First-principles data

[HSE06+D3] N (C2/c, #15), at a pressure of 6 GPa: distance from N to its farthest first-shell neighbor = 1.100 Å, ΔV/V0 = -34.58 %